Calculated properties

* orthorhombic HfNb₅Pd₂ [Immm, no. 71]: r2SCAN meta-GGA volume of the conventional unit cell (Z = 2) 280.6 Å³
* hexagonal lanthanum fluoride (LaF₃) [P6₃/m, no. 176]: r2SCAN meta-GGA volume of the conventional unit cell 131.9 Å³, number of atoms in the cell 8
* GdO [P3m1]: r2SCAN meta-GGA volume of the conventional unit cell (24 atoms) 425.8 Å³
* cubic MgRuNiAl [F-43m, no. 216]: DFT (PBEsol) volume of the conventional unit cell (16 atoms) 209.7 Å³
* monoclinic BaScAgSe₃ [P2₁/m, no. 11]: r2SCAN meta-GGA volume of the conventional unit cell 313.3 Å³, number of atoms in the cell 12, volume per atom 26.11 Å³
* monoclinic CaAlSi [P2₁/c, no. 14]: r2SCAN meta-GGA volume of the conventional unit cell (12 atoms) 265.6 Å³, volume per atom 22.13 Å³
* monoclinic Rb₂TeO₂F₄ [C2/m, no. 12]: HSE06 hybrid DFT volume of the conventional unit cell (18 atoms) 319.5 Å³, volume per atom 17.75 Å³
* trigonal AgNiScF₆ [P-31c, no. 163]: r2SCAN+U volume of the conventional unit cell 255.1 Å³, number of atoms in the cell 18